[r2SCAN shifted to the HSE06 gap] TiCs₂Po₃O₁₂ [No. 166]: theoretical onset above band gap = 0.62 eV, onset of direct absorption at 10 per μm = 2.47 eV, direct absorption at 589 nm = 1.7 per μm, efficiency of an ideal solar cell 0.5 μm thick by direct absorption = 14.1 %
[DFT-HSE06] NaAg2AlF6 [Fm-3m] (remark: doubtful): hole mass (harmonic mean over directions) = 3.545 m_e
[DFT-r2SCAN] beryllium titanium oxide (BeTi₂O₅) [No. 63]: formation energy = -3.08 eV per atom
[DFT-r2SCAN] calcium cobalt silver germanide (CaCoAgGe) [No. 129] (remark: metallic, and in good metals electrons carry most of the heat): bulk over shear modulus = 2.83, longitudinal sound speed = 3.83 km/s, transverse sound speed = 1.87 km/s, mean sound speed = 2.11 km/s, Debye temperature = 233 K, minimum lattice thermal conductivity = 0.58 W/(m K)
[DFT-r2SCAN] tetragonal CaTiO3 [I4/mcm], (211) surface: surface energy = 1.24 J/m²
[r2SCAN+rVV10 shifted to the HSE06 gap] Ca₃As₂P [No. 189]: refractive index at long wavelengths = 2.93, electronic permittivity = 8.57, refractive index at 589 nm = 3.69, birefringence at long wavelengths = 1.006, birefringence at 589 nm = 2.076, onset of direct absorption at 1 per μm = 1.85 eV
[DFT-r2SCAN] alpha-Y₂Si₂O₇: rms displacement at 298 K (Y, a) = 0.074 Å, rms displacement at 298 K (Y, b) = 0.075 Å, rms displacement at 298 K (Y, c) = 0.073 Å, rms displacement at 298 K (Si, a) = 0.063 Å, rms displacement at 298 K (Si, b) = 0.063 Å, rms displacement at 298 K (Si, c) = 0.066 Å
[r2SCAN+SOC] SmCuPb [P63mc] (remark: The undoped crystal's own electrons and holes change the coefficient by 10 μV/K or more up to 10²⁰ per cm³ at 300 K, up to 10²⁰ at 600 K and up to 10²¹ at 900 K, and the second set's often at heavier doping and lower temperature too. Those values, of which some even have their sign reversed, hang on the overlap, and on giving electrons and holes the same relaxation time. r2SCAN can close a real gap. In the DFT code and without spin-orbit coupling, HSE06 gives these bands no gap): undoped Seebeck coefficient (a, 300 K) = -18 μV/K, undoped Seebeck coefficient (a, 600 K) = -27 μV/K, undoped Seebeck coefficient (a, 900 K) = -30 μV/K, undoped Seebeck coefficient (c, 300 K) = -33 μV/K, undoped Seebeck coefficient (c, 600 K) = -55 μV/K, undoped Seebeck coefficient (c, 900 K) = -61 μV/K
[DFT-PBE] cesium copper iodide (CsCu₂I₃) [No. 63] (remark: it relaxed far from the starting structure): formation energy = -0.63 eV per atom
[r2SCAN with HSE06 band edges] calcium yttrium zirconium oxide (CaY₂ZrO₆) [No. 146], Hᵢ center, growth conditions most conducive to defect formation: formation energy with Fermi level in mid gap = 1.07 eV
[r2SCAN+U] nickel cobalt rhodium oxide (NiCoRhO₄) [No. 91]: nearest neighbours (Co–O) = 1.95 Å, nearest neighbours (Rh–O) = 1.99 Å, nearest neighbours (Ni–O) = 2.03 Å
[DFT-r2SCAN] ilmenite-type VCuO₃ [No. 148]: Frohlich binding (hole) = 46 meV, Frohlich binding (electron) = 34 meV